DFT results

AuGeP (No. 160) | WC | cell volume V (hexagonal axes, 9 atoms) 162.9 Å³
SnPbGe₄Si₁₀ (No. 38) | GFN1-xTB (tight binding) | cell volume V 771.7 Å³ | number of atoms in the cell 32
potassium indium selenide KInSe₂ (No. 122) | r²SCAN+rVV10 | cell volume V (16 atoms) 504.3 Å³ | volume per atom 31.52 Å³
Rh5Co (P-3m1) | PBEsol | cell volume V (6 atoms) 78.42 Å³
intermetallic CaIn (No. 221) | LDA | cell volume V 52.09 Å³ | number of atoms in the cell 2
MoOs (P-6m2) | PET-OMAD-S (machine-learned potential) | cell volume V 29.11 Å³ | number of formula units Z 1 | volume per atom 14.56 Å³
Ni2TaSi (P63/mmc) | r²SCAN | cell volume V (24 atoms) 297.4 Å³ | volume per atom 12.39 Å³
ZrTiCu (I4mm) | MS-B86bl | cell volume V 103.6 Å³ | number of formula units Z 2
Ta₅Nb₃C₂N₂ (No. 6) | PET-OMat-S (machine-learned potential) | cell volume V (12 atoms) 166.6 Å³
intermetallic WNbCuAl₅ (No. 123) | PBE | cell volume V 122.6 Å³ | number of atoms in the cell 8 | volume per atom 15.32 Å³
sodium silver gold sulfide Na₂AgAuS₂ (No. 187) | PBEsol | cell volume V (Z = 1) 122.0 Å³ | volume per atom 20.34 Å³
TaNbO₄I₂ (No. 11) | r²SCAN | cell volume V (16 atoms) 317.3 Å³ | volume per atom 19.83 Å³
SrOBr (No. 12) | HSE06+D3 | cell volume V 302.6 Å³ | number of atoms in the cell 12
indium gallium antimonide In₂GaSb₃ (No. 156) | r²SCAN | cell volume V (Z = 1) 199.0 Å³
nickel chromium titanium selenide NiCr₂TiSe₆ (No. 146) | PET-OMat-S (machine-learned potential) | cell volume V (hexagonal axes) 587.4 Å³ | number of formula units Z 3 | volume per atom 19.58 Å³
intermetallic Ti₂TaW₂Mo₄ (No. 12) | r²SCAN | cell volume V 287.4 Å³ | number of atoms in the cell 18 | volume per atom 15.96 Å³
CuTiPS₅ (No. 2) | r²SCAN+rVV10 | cell volume V 665.0 Å³ | number of formula units Z 4 | volume per atom 20.78 Å³
GeTiO3 (Amm2) | MACE-MPA-0 (machine-learned potential) | cell volume V (10 atoms) 125.2 Å³
intermetallic NiAu₂Zn₄ (No. 139) | r²SCAN | cell volume V (14 atoms) 213.5 Å³
Rb₂PdBrCl₂I (No. 38) | PET-MAD-S 1.6+D3(BJ) (machine-learned potential) | cell volume V (14 atoms) 478.8 Å³
hexagonal GaP | PET-OMAD-S (machine-learned potential) | cell volume V (4 atoms) 80.43 Å³ | volume per atom 20.11 Å³
HfPtCu2 (P4/mmm) | LDA | cell volume V 57.39 Å³ | number of formula units Z 1
zirconium thallium boride Zr₂TlB₃ (No. 187) | r²SCAN | cell volume V 165.0 Å³ | number of atoms in the cell 12
beta′-AgZn (Pm-3m) | PBEsol | cell volume V (2 atoms) 30.25 Å³